First-principles data

* monoclinic Sn2PbCl6 (P21/c, monoclinic): r²SCAN+rVV10 enthalpy of formation -1.27 eV per atom